Computed values

With r2SCAN, under hydrostatic pressure, we obtain for AlGeO3 (space group P-31m) a hydrostatic bulk modulus of 142 GPa.